DFT results

GaPS2Se2 (C2) (on the lattice of InPS2Se2) was studied in r²SCAN, where its frequency of the lowest Γ-point optical mode (negative values denote imaginary frequencies) equals 57.00 cm-1, its average high-frequency dielectric constant equals 5.371 and its static refractive index n(0) averaged over directions equals 2.317. Within r²SCAN, ScGaAl2N4 (Pm) (at 4 GPa) is found to have a length of lattice vector a of 5.032 Å, a b lattice parameter of 3.203 Å, a lattice constant c of 5.635 Å, a density of 4.108 g/cm^3, an average distance from each atom to its closest neighbor of 1.900 Å and a shortest bond length from Ga to its first coordination sphere of 1.933 Å. hexagonal ordered W0.75Mo0.25S2 (P-6m2) (calculated at 600 K) was studied in r2SCAN+rVV10, where its a-axis phonon thermal conductivity κph equals 87 W/mK, its κph ∥ b equals 87 W/mK and its lattice thermal conductivity along the c axis equals 0.89 W/mK. Within r²SCAN, rhombohedral TiSc3Ag3Se8 (R-3m) is found to have a mean Ag Bader volume of 19.6 Å3, a mean Sc Bader volume of 10.8 Å3, a mean Ti Bader volume of 9.9 Å3 and a mean Se Bader volume of 30.2 Å3. monoclinic Cd2Rb2SSe2 (C2/m) was studied in r²SCAN, where its length of lattice vector a equals 14.38 Å, its b lattice parameter equals 4.375 Å, its lattice constant c equals 8.370 Å, its density equals 4.401 g/cm^3, its average distance from each atom to its closest neighbor equals 2.761 Å and its lattice parameter β (conventional cell) equals 122.9 degrees. rhombohedral Al2Zn3SeS5 (R3) was studied in r²SCAN, where its electron effective mass in the ab plane equals 0.24 m0 and its me*[001] equals 0.25 m0. monoclinic MgN2Cl2 (C2/m) was studied in r2SCAN+rVV10, where its ΔE_hull equals 4 meV/atom, its cohesive energy equals 4.16 eV atom⁻¹ and its density equals 1.94 g/cm^3. orthorhombic ordered K0.5Li0.5NpTe2 (Cmcm) was studied in r2SCAN+rVV10, where its absolute value of eQV_zz/h at the lithium nucleus equals 0.046 MHz and its max. NQR freq. (Li) equals 0.024 MHz. orthorhombic Cd2HgSe2S (Cmc2_1) was studied in r2SCAN+rVV10 shifted to the HSE06 gap, where its static refractive index n(0) equals 2.60, its high-frequency dielectric constant equals 6.75, its refractive index at 589 nm equals 2.71, its birefringence in the long-wavelength limit equals 0.015, its Δn(589 nm) equals 0.031 and its direct absorption edge (α = 1 μm⁻¹) equals 1.24 eV. TaNbSiTe4 (P21) was studied in r2SCAN+rVV10, where its aa component of the lattice thermal conductivity tensor at 300 K (BTE with r2SCAN force constants) equals 17.79 W/mK, its κ_lat,b (300 K, BTE, r2SCAN) equals 16.73 W/mK, its c-axis phonon thermal conductivity κph at T = 300 K (Boltzmann transport equation, r²SCAN meta-GGA) equals 2.66 W/mK, its Λ at κ_cum/κL = 0.5 (r2SCAN phonon BTE, 300 K) equals 103.4 nm, its isotopically pure average lattice thermal conductivity at 300 K (r2SCAN, BTE) equals 12.23 W/mK and its relative weight of four-phonon processes in the scattering of heat-conducting phonons at 300 K (r2SCAN Boltzmann transport) equals 3.0 %. Within HSE06, orthorhombic MgSr3SiN4 (Pnna) is found to have a computed Eg of 2.54 eV. Within r2SCAN with HSE06 band edges, a S-site vacancy in orthorhombic YPS (Pnma) (Wyckoff position 4c at (0.49, 0.25, 0.69), growth conditions giving the defect its lowest formation energy) (remark: further charges may be stable) is found to have a defect formation energy with EF halfway between the VBM and CBM of 1.51 eV. an orthorhombic AlCuTeS(101) slab (I2_12_12_1) (outermost layer Te, subsurface Al, from the bulk band edges) was studied in HSE06, where its surface ionization energy equals 5.56 eV. Within PBEsol+DMFT at 600 K with a fixed double counting, cubic ZnCo8Ti3Si4 (Pm-3m) (double counting: fixed, bands: pbesol, kelvin: 600) is found to have a spectral weight on magnetic ions normalised to the total at the poorer edge of the DMFT energy gap, assigned 0 if there is no gap or a broad band sets it of 0.00 %. Within r²SCAN, trigonal HgPtCs2 (P-3m1) is found to have an absorptive part of the interband relative permittivity at 3 eV of 3.4 and an absorptive part of the interband relative permittivity at 5 eV of 3.5. monoclinic Pa2OF8 (C2/m) was studied in HSE06, where its computed minimum direct band gap equals 5.58 eV, its computed electronic band gap Eg with SOC included equals 5.30 eV and its computed Eg^dir (with SOC) equals 5.36 eV.